With r2SCAN+rVV10, we obtain for Ac4GaCl5 in Immm a unit cell volume of 660.2 Å³, a number of atoms in the cell of 20 and a volume per atom of 33.01 Å³.
With PBE+D3(BJ), we obtain for Sn4S7Se in Cm a unit cell volume (24 atoms) of 550.4 Å³.